First-principles data

compound; symmetry; method; result
NiPd₁₅B₈; Cm; r²SCAN; conventional cell volume (Z = 2) 600.5 Å³
Zr2SiGeO8; I-4m2; MACE-MPA-0+D3(BJ) (machine-learned potential); conventional cell volume (24 atoms) 279.0 Å³
Nb₂WVO₈; Cmm2; r²SCAN; "conventional cell volume 270.2 Å³; number of atoms in the cell 24"
Cd₂OS; I4̄2d; HSE; "conventional cell volume 327.8 Å³; number of formula units Z 4"
VTe₂H; R3m; PET-OMat-S+D3(BJ) (machine-learned potential); "conventional cell volume (hexagonal axes) 208.9 Å³; number of atoms in the cell 12; volume per atom 17.41 Å³"
C₅H₅NO₃; Pnma; rVV10; conventional cell volume (56 atoms) 538.6 Å³
η-Ti₃N₂; -; HSE; "conventional cell volume (hexagonal axes) 164.3 Å³; number of formula units Z 3"
Ba₃CdSb₂O₉; P3̄m1; SevenNet-0 (machine-learned potential); "conventional cell volume 225.5 Å³; number of atoms in the cell 15; volume per atom 15.03 Å³"
CrCu₃Te₂Se₂; Cmm2; GGA-PBEsol; "conventional cell volume 363.5 Å³; number of atoms in the cell 16"
NbMoS₃Se; P3m1; DFT-LDA; "conventional cell volume 219.3 Å³; number of formula units Z 2"
Hf₂SnSiO₈; Cmm2; r²SCAN; conventional cell volume (24 atoms) 267.6 Å³
PbHg₄Te₃Se₂; C2/m; GGA-PBEsol; "conventional cell volume 527.3 Å³; number of atoms in the cell 20"
Ga2AsSb; Amm2; r²SCAN; "conventional cell volume 824.0 Å³; number of formula units Z 8; volume per atom 25.75 Å³"
LaCmZr₂O₇; Imma; r²SCAN; "conventional cell volume 620.0 Å³; number of atoms in the cell 44; volume per atom 14.09 Å³"
Sc2MoAl2Ga; C2/m; SCAN+rVV10; "conventional cell volume 211.9 Å³; number of atoms in the cell 12"
Co₂NiPtAl₄; Pmm2; GGA-PBEsol; "conventional cell volume 98.00 Å³; number of atoms in the cell 8"